crystal, symmetry, method, remark, result
tetragonal Mn₂CdZn, P4/mmm, PBE, doubtful, unit cell volume (4 atoms) 61.62 Å³
Si6HBr, R3m, optB86b-vdW, -, unit cell volume (hexagonal axes) 502.6 Å³; number of formula units Z 3
MgZn, C2/m, PBE, -, unit cell volume (8 atoms) 146.0 Å³
W2Ir3Co3, Amm2, PBEsol, -, unit cell volume (Z = 2) 207.4 Å³
Hf2NSe, P63/mmc, SevenNet-0 (machine-learned potential), -, unit cell volume 124.4 Å³; number of formula units Z 2
tetragonal Ba₃Ti₂O₆, I4/mmm, r2SCAN, -, unit cell volume 345.3 Å³; number of formula units Z 2; volume per atom 15.70 Å³
trigonal MgHf₂Ni₄Al, P-31m, r2SCAN, -, unit cell volume 348.9 Å³; number of formula units Z 3; volume per atom 14.54 Å³
beta-NaS, P6₃/mmc, PBEsol, -, unit cell volume 173.9 Å³; number of atoms in the cell 8